Task: estimate the PW91 result for a (0 1 0)-oriented Ba₆SiGeI₄ surface (Fdd2) (10.7 Å thin film) (remark: doubtful: it includes the strain energy of another functional's geometry).
Answer: surface energy 0.30 J/m2